First-principles data

formula & symmetry & system & theory & remark & result \\
\hline
Cu$_{2}$InAlTe$_{4}$ & I-42m & copper on the indium site (CuIn), growth conditions giving the lowest defect formation energy & r²SCAN+rVV10 with HSE06 band edges & further charges may be stable & formation energy with Fermi level at valence band top (charge -1) 1.17 eV; formation energy with Fermi level at valence band top (charge -2) 1.62 eV \\
θ-Al2O3 & C2/m & Cl on O's site, site 4i at 0.16 0 0.61, in the growth that favours it most & r²SCAN with HSE06 band edges & further charges may be stable & formation energy with Fermi level at valence band top (charge +1) -2.17 eV \\
InAl$_{2}$Sb$_{3}$ & Cc & vacant indium site (VIn), growth conditions giving the lowest defect formation energy & r²SCAN+rVV10 with HSE06 band edges & - & formation energy with Fermi level at valence band top (charge +1) 2.10 eV; formation energy with Fermi level at valence band top (charge 0) 2.73 eV; formation energy with Fermi level at valence band top (charge -2) 3.60 eV; formation energy with Fermi level at valence band top (charge -3) 4.40 eV \\
Ba2ZnO3 & C2/c & N on O's site, site 4e at 0 0.41 0.25, in the growth that favours it most & r²SCAN with HSE06 band edges & - & formation energy with Fermi level at valence band top (charge 0) 2.20 eV; formation energy with Fermi level at valence band top (charge -1) 4.28 eV \\
CaMg3(CO3)4 & R32 & Mg on Ca's site, in the growth that favours it most & r²SCAN with HSE06 band edges & further charges may be stable & formation energy with Fermi level at valence band top (charge 0) 0.74 eV \\
Zr$_{2}$Pt$_{2}$GaSb & I-42d & vacant platinum site (VPt), growth conditions giving the lowest defect formation energy & r²SCAN with HSE06 band edges & - & formation energy with Fermi level at valence band top (charge +2) 1.82 eV; formation energy with Fermi level at valence band top (charge +1) 1.61 eV; formation energy with Fermi level at valence band top (charge 0) 1.59 eV; formation energy with Fermi level at valence band top (charge -1) 2.79 eV \\
MgHgSe$_{2}$ & P3m1 & mercury self-interstitial ($\mathrm{Hg_{i}}$), growth conditions giving the lowest defect formation energy & r²SCAN+rVV10 with HSE06 band edges & further charges may be stable & formation energy with Fermi level at valence band top (charge +2) -0.23 eV; formation energy with Fermi level at valence band top (charge +1) 0.75 eV; formation energy with Fermi level at valence band top (charge 0) 1.49 eV \\
ZnInAlO$_{4}$ & Cmcm & magnesium-on-indium substitution (MgIn), growth conditions giving the lowest defect formation energy & r²SCAN with HSE06 band edges & further charges may be stable & formation energy with Fermi level at valence band top (charge -1) 2.31 eV \\